First-principles data

Formula & Space group & System & Theory & Result \\
\hline
K2CdP2O7 & C2/c & at 300 K & r2SCAN meta-GGA & frequency below which heat is carried (50%) 58 cm-1 \\
Li4P2O7 & P-1 & at 600 K & r2SCAN meta-GGA & frequency below which heat is carried (50%) 59 cm-1; frequency below which heat is carried (90%) 170 cm-1 \\
Bi$_2$YbO$_4$Cl & P4/mmm, #123 & 600 K & r2SCAN meta-GGA & frequency below which heat is carried (50%) 63 cm-1; frequency below which heat is carried (90%) 334 cm-1 \\
CdCl2-type NiI$_2$ & R$\bar{3}$m, #166 & 300 K & r2SCAN+U+rVV10 & frequency below which heat is carried (50%) 56 cm-1; frequency below which heat is carried (90%) 94 cm-1 \\